First-principles data

Crystal & Space group & Theory & Result \\
\hline
orthorhombic La2Mg4PtCu & Amm2 & r2SCAN & density of states at the Fermi level with spin-orbit coupling 0.50 per eV per atom; cohesive energy including spin-orbit coupling 3.40 eV atom⁻¹ \\
PbZrO3/SrZr0.75Ti0.25O3 on SrZr0.75Ti0.25O3(001) & - & a dielectric-dependent hybrid with spin–orbit coupling & valence band step from the second layer to the first layer 1.070 eV; calculated band gap E_g of the first layer 3.429 eV; calculated band gap E_g of the second layer 4.709 eV \\